Simulation summary

mTASK run on ScFe4Si2 (P42/mnm, tetragonal) (remark: another spin order may be lower) finished: magnetic moment per formula unit = 9.31 μB
r²SCAN+rVV10 run on CsCrSe3 (P-1, triclinic) finished: magnetic moment per formula unit = 0.00 μB
SOGGA run on Ba3NiN2O (P4/mmm, tetragonal) (remark: other calculations of this phase find no net moment) finished: magnetic moment per formula unit = 1.73 μB
r2SCAN run on Ti3CrC (P21/m) finished: magnetic moment per formula unit = 0.00 μB